First-principles data

* Ca3 In2 Te4 [P-3m1]: r2SCAN meta-GGA unit cell volume 293.1 Å³, number of formula units Z 1
* MgZnO2 [Cm]: PET-MAD-S 1.6 (machine-learned potential) unit cell volume 283.2 Å³, number of formula units Z 6
* WN [P63/mmc]: DFT (PBE) unit cell volume (4 atoms) 40.72 Å³, volume per atom 10.18 Å³
* OsIr3 [P63/mmc]: r2SCAN meta-GGA unit cell volume 113.4 Å³, number of atoms in the cell 8
* In1 Lu3 Te5 [P21/m]: r²SCAN+rVV10 unit cell volume (18 atoms) 584.8 Å³, volume per atom 32.49 Å³
* PdB12S11O54 [P1]: r²SCAN+rVV10 unit cell volume (Z = 1) 829.9 Å³, volume per atom 10.64 Å³
* AuAlH4 [Cmmm]: PBE+D3(BJ) unit cell volume (Z = 2) 122.1 Å³
* BaCaS2 [R-3m]: DFT (PBEsol) unit cell volume (hexagonal axes) 322.5 Å³, number of atoms in the cell 12
* ordered Zr0.75Ti0.25Se2 [Pmm2]: SevenNet-0 (machine-learned potential) (remark: doubtful: it relaxed to a cell whose proportions differ from the given one's by over 8%) unit cell volume (12 atoms) 363.8 Å³
* Ni1 S2 [Pnnm]: r2SCAN meta-GGA unit cell volume (6 atoms) 89.37 Å³
* Ru6 V5 Zn1 [Cmmm]: r2SCAN meta-GGA unit cell volume (Z = 2) 318.5 Å³
* Ca1 Cd1 F4 [I41/amd]: r2SCAN meta-GGA unit cell volume (Z = 4) 317.7 Å³